Computed values

| Compound | Space group | System | Theory | Remark | Result |
|---|---|---|---|---|---|
| RbTlGeSeS2 | C2/m | - | r2SCAN+rVV10 | - | effective mass of electrons 1.20 mₑ |
| IrNi | Pm-3m | at the lattice parameters of IrAl | HSE12 | - | density of states within about 0.2 eV of the Fermi energy 0.438 states/eV per atom; DOS spin polarization near EF -65.62 %; maximum spin magnetic moment on a single atom 1.410 Bohr magnetons |
| Sc3ZrN4 | Cmmm | (110)-oriented surface, terminated by a half-occupied layer of Sc, with 2 N beneath | r²SCAN | - | surface energy per unit area 3.00 J/m² |
| FeTaTe3 | P21/m | - | HSE | - | calculated energy gap 0.28 eV |
| Sr3Ga3Ge2TaO14 | P321 | - | r²SCAN | - | Vzz(Ta) -14.1 ×10²¹ V/m²; EFG asymmetry (Ta) 0.00; size of the Ta NMR quadrupolar coupling CQ 1078 MHz; highest nuclear quadrupole resonance frequency of tantalum 231 MHz |
| VCoNiRh | Pmmm | - | r²SCAN | - | Vzz(V) 0.67 ×10²¹ V/m²; EFG asymmetry (V) 0.59; size of the V NMR quadrupolar coupling CQ 0.837 MHz; highest nuclear quadrupole resonance frequency of vanadium 0.173 MHz; Vzz(Co) -2.38 ×10²¹ V/m²; EFG asymmetry (Co) 0.97 |
| Ba3GdIrO6 | R-3c | - | r²SCAN | - | Vzz(Ba) 11.4 ×10²¹ V/m²; EFG asymmetry (Ba) 0.51; size of the Ba NMR quadrupolar coupling CQ 64.8 MHz; highest nuclear quadrupole resonance frequency of barium 33.8 MHz; Vzz(Gd) -36.9 ×10²¹ V/m²; EFG asymmetry (Gd) 0.00 |
| C20H14F4I2N2O4 | P-1 | - | r2SCAN+rVV10 | - | Bader volume averaged over C sites 9.2 Å^3; Bader volume averaged over H sites 6.6 Å^3; Bader volume averaged over O sites 15.9 Å^3; Bader volume averaged over N sites 14.7 Å^3; Bader volume averaged over I sites 40.4 Å^3; Bader volume averaged over F sites 16.2 Å^3 |
| CoRh2 | Cm | - | r²SCAN | - | formation energy from the elements 0.02 eV atom⁻¹ |
| Sr3MnTi2O9 | P-3m1 | - | r2SCAN+U shifted to the HSE06 gap | - | long-wavelength index of refraction 2.28; clamped-ion dielectric permittivity ε(∞) 5.20; refractive index n (λ = 589 nm) 2.39; long-wavelength birefringence 0.002; 589 nm birefringence 0.003; Abbe's number 16 |
| Ni4N | Pm-3m | - | r²SCAN | the magnetic order is undecided | magnetic moment per atom 0.17 Bohr magnetons per atom |
| ZrCuSiAs-type LaZnAsO | - | O vacancy (VO) | DD-RSH-CAM | further charges may be stable | E(2+/1+) - E_VBM 0.59 eV; E_CBM - E(2+/1+) 0.98 eV |